With PET-OMat-S (machine-learned potential), we obtain for In4SbBi3 (P-43m, cubic) a conventional cell volume of 315.1 Å³ and a number of formula units Z of 1.
Calculations on hexagonal Sc3In (P63/mmc) with r²SCAN+SOC yield a unit cell volume of 185.6 Å³ and a number of formula units Z of 2.
With r²SCAN, we obtain for InCdBiCl6 (P312, trigonal) a volume of the conventional unit cell of 287.8 Å³, a number of formula units Z of 1 and a volume per atom of 31.98 Å³.
Calculations on Al4SnSiSe2 (I-4, tetragonal) with r²SCAN yield a volume of the unit cell of 400.8 Å³ and a number of atoms in the cell of 16.
Calculations on Ga2Al5N4Bi3 (R3m, rhombohedral) with PBEsol yield a cell volume V (hexagonal axes) of 724.5 Å³, a number of formula units Z of 3 and a volume per atom of 17.25 Å³.
With r²SCAN+rVV10, we obtain for cesium auride (P63/mmc, hexagonal) a cell volume (Z = 2) of 154.9 Å³.
With SevenNet-l3i5 (machine-learned potential), we obtain for Sn2Ge5Si (P3m1, trigonal) a cell volume V of 207.7 Å³, a number of atoms in the cell of 8 and a volume per atom of 25.96 Å³.
Calculations on P4O3S3 (C2, monoclinic) with MACE-MPA-0+D3(BJ) (machine-learned potential) yield a conventional cell volume (20 atoms) of 380.3 Å³.
With PBE, we obtain for HgGaO2 (Cmmm, orthorhombic) a cell volume V of 290.5 Å³, a number of atoms in the cell of 16 and a volume per atom of 18.16 Å³.
With r²SCAN, we obtain for C40 vanadium disilicide a unit cell volume of 112.4 Å³ and a number of atoms in the cell of 9.
With PBE+D3(BJ), we obtain for Au3CuSb4 (P2/m, monoclinic) a unit-cell volume of 177.6 Å³ and a number of atoms in the cell of 8.
With MACE-MPA-0 (machine-learned potential), we obtain for Ga2CO (P-6m2, hexagonal) a cell volume (Z = 1) of 49.25 Å³.
Calculations on La2ScO2 (I4/mmm, tetragonal) with MACE-MPA-0 (machine-learned potential) (remark: doubtful: it relaxed to a cell whose proportions differ from the given one's by over 8%) yield a unit cell volume (10 atoms) of 262.2 Å³.
Calculations on Rb2Na (P63/mmc, hexagonal) with r²SCAN+rVV10 yield a unit cell volume of 433.9 Å³, a number of formula units Z of 2 and a volume per atom of 72.32 Å³.
With r²SCAN, we obtain for Fe5B6 (Cmmm, orthorhombic) a volume of the unit cell (Z = 2) of 172.7 Å³.
With r²SCAN+U, we obtain for MgFeIrO6 (P-31c) a cell volume of 186.1 Å³ and a number of atoms in the cell of 18.
With r²SCAN, we obtain for K4AsI (I41/amd, tetragonal) a volume of the unit cell of 1065 Å³ and a number of atoms in the cell of 24.
Calculations on CsSmGeSe4 (P212121, orthorhombic) with LDA yield a unit cell volume (28 atoms) of 816.8 Å³ and a volume per atom of 29.17 Å³.
With PBEsol, we obtain for TiVO4 (Pmn21) a cell volume (12 atoms) of 120.4 Å³.
With SevenNet-0 (machine-learned potential), we obtain for Zr3W2AlC2 (P3m1, trigonal) a volume of the conventional unit cell (8 atoms) of 131.2 Å³ and a volume per atom of 16.40 Å³.
With PBEsol, we obtain for K3NbO2S2 (Fmm2, orthorhombic) a unit cell volume (32 atoms) of 848.5 Å³.
With r²SCAN, we obtain for Ni4Pd2In2N (P4/mmm, tetragonal) a volume of the conventional unit cell (9 atoms) of 116.7 Å³.
Calculations on LuCoC2 (Amm2, orthorhombic) with r²SCAN yield a unit-cell volume (Z = 2) of 90.19 Å³ and a volume per atom of 11.27 Å³.
With r²SCAN, we obtain for SiC3 (P-4m2) a unit-cell volume of 31.98 Å³, a number of atoms in the cell of 4 and a volume per atom of 7.996 Å³.